Simulation summary

Sc5Ir6Al (space group Immm, no. 71) by r2SCAN meta-GGA → formation energy from the elements -1.10 eV per atom
Ca2AgAuP2 (space group C2/m) by r2SCAN+D4 (remark: doubtful: it includes the strain energy of another functional's geometry) → formation energy from the elements -0.91 eV per atom